Formula	Space group	Functional	Result
yttrium aluminum nitride (Y3AlN4)	Pmc21, orthorhombic	r²SCAN	cell volume V (80 atoms) 1096 Å³
Pt4NiAl2Ge3	Amm2	GGA-PBEsol	cell volume 290.9 Å³; number of formula units Z 2
Zr10AlGaPb6	P-31m	GGA-PBEsol	conventional cell volume 388.8 Å³; number of formula units Z 1; volume per atom 21.60 Å³
nickel copper germanide (Ni6CuGe)	Fm-3m, cubic	r²SCAN	cell volume 348.5 Å³; number of atoms in the cell 32
Ca2MgIn3Zn6 intermetallic	I4mm, tetragonal	r²SCAN	unit-cell volume (24 atoms) 500.0 Å³
YCu intermetallic	Cmcm, orthorhombic	HSE	unit cell volume 176.3 Å³; number of atoms in the cell 8
RbNa2ReO4	I-4	SCAN+rVV10	unit cell volume (16 atoms) 259.4 Å³; volume per atom 16.21 Å³
copper mercury aluminum sulfide (CuHg2AlS4)	I-42m, tetragonal	SOGGA11-X	volume of the unit cell 363.1 Å³; number of atoms in the cell 16
Hf2ZrSnSe7S	Cm	rev-vdW-DF2	unit cell volume (24 atoms) 618.4 Å³
titanium tin platinum sulfide (Ti2SnPtS8)	P2/m, monoclinic	rev-vdW-DF2	unit cell volume 239.5 Å³; number of formula units Z 1
rubidium silver bromide (RbAgBr2)	P-3m1, trigonal	SevenNet-l3i5 (machine-learned potential)	volume of the unit cell (4 atoms) 131.2 Å³
V2Co3Al	P4/mmm	optPBE-vdW	cell volume (Z = 1) 72.48 Å³